Q: What does r2SCAN give for URu3B2 (space group P6/mmm, hexagonal)?
A: The number of electrons in occupied 2p states per B atom is 2.3 and the barycentre of the filled part of the B 2p band referenced to the Fermi energy is -4.07 eV.

Task: estimate the r2SCAN result for Sr3RhAg2 (space group Pnma, orthorhombic).
Answer: number of electrons in occupied 4d states per Rh atom 9.0, barycentre of the filled part of the Rh 4d band referenced to the Fermi energy -1.50 eV, number of electrons in occupied 4d states per Ag atom 9.9 and barycentre of the filled part of the Ag 4d band referenced to the Fermi energy -4.91 eV

Task: estimate the r2SCAN result for Sc2ZrNiIr2Al3 (space group Amm2, orthorhombic).
Answer: number of electrons in occupied 3d states per Sc atom 1.8, barycentre of the filled part of the Sc 3d band referenced to the Fermi energy -2.45 eV, number of electrons in occupied 4d states per Zr atom 3.0, barycentre of the filled part of the Zr 4d band referenced to the Fermi energy -2.79 eV, number of electrons in occupied 3d states per Ni atom 8.9 and barycentre of the filled part of the Ni 3d band referenced to the Fermi energy -2.25 eV

Q: What does r²SCAN+U+rVV10 give for FeSbO2Cl (space group P1, triclinic)?
A: The number of electrons in occupied 3d states per Fe atom is 6.2, the VBM-referenced center of mass of the occupied Fe 3d partial DOS is -3.76 eV, the number of electrons in occupied 5s states per Sb atom is 1.6, the VBM-referenced center of mass of the occupied Sb 5s partial DOS is -6.95 eV, the number of electrons in occupied 5p states per Sb atom is 1.5 and the VBM-referenced center of mass of the occupied Sb 5p partial DOS is -4.48 eV.

Q: What does r2SCAN give for Ag5Au4Sn (space group C2/m, monoclinic)?
A: The number of electrons in occupied 4d states per Ag atom is 9.9, the barycentre of the filled part of the Ag 4d band referenced to the Fermi energy is -4.75 eV, the number of electrons in occupied 5d states per Au atom is 9.8, the barycentre of the filled part of the Au 5d band referenced to the Fermi energy is -4.39 eV, the number of electrons in occupied 5s states per Sn atom is 1.6 and the barycentre of the filled part of the Sn 5s band referenced to the Fermi energy is -7.31 eV.

Task: estimate the r²SCAN+U+rVV10 result for SrAgFe2Cl8 (space group C2/m, monoclinic).
Answer: number of electrons in occupied 4d states per Ag atom 9.9, VBM-referenced center of mass of the occupied Ag 4d partial DOS -2.19 eV, number of electrons in occupied 3d states per Fe atom 6.0, VBM-referenced center of mass of the occupied Fe 3d partial DOS -5.21 eV, number of electrons in occupied 3p states per Cl atom 5.6 and VBM-referenced center of mass of the occupied Cl 3p partial DOS -3.07 eV

Q: What does r2SCAN give for TlBa2PaO6 (space group C2/m, monoclinic)?
A: The number of electrons in occupied 6s states per Tl atom is 0.8, the VBM-referenced center of mass of the occupied Tl 6s partial DOS is -5.47 eV, the number of electrons in occupied 6p states per Tl atom is 0.8, the VBM-referenced center of mass of the occupied Tl 6p partial DOS is -3.07 eV, the number of electrons in occupied 5p states per Ba atom is 5.9 and the VBM-referenced center of mass of the occupied Ba 5p partial DOS is -11.19 eV.

Task: estimate the r2SCAN result for Sc4Ir7Ga6 (space group Im-3m).
Answer: number of electrons in occupied 4p states per Ga atom 2.3 and barycentre of the filled part of the Ga 4p band referenced to the Fermi energy -3.24 eV

Task: estimate the r2SCAN result for FeZn5 (space group Cm).
Answer: number of electrons in occupied 3d states per Fe atom 7.0, barycentre of the filled part of the Fe 3d band referenced to the Fermi energy -2.33 eV, number of electrons in occupied 3d states per Zn atom 10 and barycentre of the filled part of the Zn 3d band referenced to the Fermi energy -7.83 eV

Q: What does r²SCAN+rVV10 give for Cs4RbCa3Br12 (space group Im-3m, cubic)?
A: The number of electrons in occupied 5p states per Cs atom is 6.0, the barycentre of the filled part of the Cs 5p band referenced to the Fermi energy is -6.65 eV, the number of electrons in occupied 4p states per Rb atom is 6.0, the barycentre of the filled part of the Rb 4p band referenced to the Fermi energy is -8.24 eV, the number of electrons in occupied 4p states per Br atom is 5.7 and the barycentre of the filled part of the Br 4p band referenced to the Fermi energy is -0.84 eV.

Q: What does r²SCAN+rVV10 give for Cs4LaAc3Se8 (space group R-3m, rhombohedral)?
A: The number of electrons in occupied 5f states per Ac atom is 0.4, the VBM-referenced center of mass of the occupied Ac 5f partial DOS is -1.79 eV, the number of electrons in occupied 4p states per Se atom is 4.8 and the VBM-referenced center of mass of the occupied Se 4p partial DOS is -0.87 eV.

Q: What does r²SCAN+rVV10 give for GeNbTe (space group P4/nmm, tetragonal)?
A: The number of electrons in occupied 4s states per Ge atom is 1.2, the barycentre of the filled part of the Ge 4s band referenced to the Fermi energy is -9.55 eV, the number of electrons in occupied 4p states per Ge atom is 2.7, the number of electrons in occupied 4d states per Nb atom is 4.4, the barycentre of the filled part of the Nb 4d band referenced to the Fermi energy is -2.81 eV and the number of electrons in occupied 5s states per Te atom is 1.8.